We ran DFT (r2SCAN) on trigonal TlPtBiO6 (P312) and found that its average volume per atom is 13.2 Å³/atom.
We ran DFT (r2SCAN) on MnNi4 (Immm) and found that its calculated energy band gap is 0.00 eV.
When tetragonal Ga4SnSb2Se (I-42m) is calculated with r2SCAN+rVV10, the magnetization M is 0.00 μB per atom.
When monoclinic Na2GeS3 (P2_1/c) is calculated with DFT (r2SCAN), the C11 is 34.9 GPa, the C12 is 8.7 GPa, the C13 is 13.5 GPa, the C22 is 41.9 GPa, the C23 is 13.2 GPa and the C33 is 46.7 GPa.
We ran r2SCAN+U+rVV10 on CoSnO4 (P2/m) and found that its average volume per atom is 10.5 Å³/atom.
We ran DFT (r2SCAN) on hexagonal HfReSi (P-62m) and found that its C11 is 430 GPa, its C12 is 142 GPa, its C13 is 150 GPa, its C33 is 352 GPa and its C44 is 174 GPa.
We ran DFT (r2SCAN) on trigonal Bi2S3 (P31c) (+1.6% biaxial strain parallel to (0001)) (remark: doubtful) and found that its direction-averaged hole mass mh (harmonic mean) is 1.295 m_0.
When orthorhombic CaCu2Pd2Zn2 (Imm2) is calculated with DFT (r2SCAN), the average volume per atom is 15.6 Å³/atom.